DFT results

SCAN gives Ru2Al3 (Fmmm, #69) a density of states within about 0.4 eV of the Fermi energy of 0.296 states/eV per atom.

r2SCAN+rVV10 gives KScP2S6 (Fdd2, #43) a Vzz(K) of -0.95 ×10²¹ V/m², a potassium electric field gradient (EFG) asymmetry parameter of 0.20, a K quadrupolar coupling constant CQ (absolute value) of 1.39 MHz, a highest zero-field quadrupole resonance frequency of the K nuclei of 0.700 MHz, a Vzz(Sc) of -0.94 ×10²¹ V/m² and a scandium electric field gradient (EFG) asymmetry parameter of 0.96.

r2SCAN + spin-orbit coupling gives SbTe (P-3m1, #164) (remark: The undoped crystal's own electrons and holes change the coefficient by 10 μV/K or more up to 10¹⁹ per cm³ at 300 K, up to 10²⁰ at 600 K and up to 10²⁰ at 900 K, and the second set's often at heavier doping and lower temperature too. Those values hang on the overlap, and on giving electrons and holes the same relaxation time. r2SCAN can close a real gap. HSE06 gives these bands no gap) an undoped a-axis Seebeck coefficient at 300 K of 61 uV/K and an undoped a-axis Seebeck coefficient at 600 K of 54 uV/K.

r2SCAN gives TbCl2F (C2/c) a static εr of 9.8.

r2SCAN predicts that neptunium-237 Mössbauer spectra of Na2CaNpBr8 (P2/m, #10) has a Np Mössbauer shift δ (w.r.t. NpAl2) of -1 mm/s.

r2SCAN predicts that Sr12Al14O33 (I-4, #82) has a no of 1.638 and a refractive index nc (E ∥ c) of 1.650.

r2SCAN gives Pa5S6 (C2/m, #12) a volume per atom of 22.3 Å3/atom.

r2SCAN with HSE06 band edges gives the AlGaN2(000-1)/TaCr2 interface (remark: this method failed its lab check) a Schottky barrier to the conduction band of 1.98 eV and a Schottky barrier to the valence band of 2.21 eV.

r2SCAN predicts that Sr8Mg2Zn (C2/m, #12) has a Zn quadrupolar coupling constant CQ (absolute value) of 6.68 MHz and a highest zero-field quadrupole resonance frequency of the Zn nuclei of 1.78 MHz.

r2SCAN gives Co4Ga3Sn (R-3m) a 5s-projected electron count per Sn site in the occupied bands of 1.2, a mean energy of the filled tin 5s states measured from the Fermi level of -8.90 eV, a 5p-projected electron count per Sn site in the occupied bands of 2.8 and a mean energy of the filled tin 5p states measured from the Fermi level of -4.76 eV.

r2SCAN+U predicts that the (110) face of α-MnSO4 (O termination above S and 2 O) has an on-site magnetic moment μ of the outermost Mn atoms of 4.11 μB.

HSE06+D3(BJ) gives 1T-TaS2 a lowest zone-center optical phonon frequency (negative if imaginary) of 241.7 cm^-1.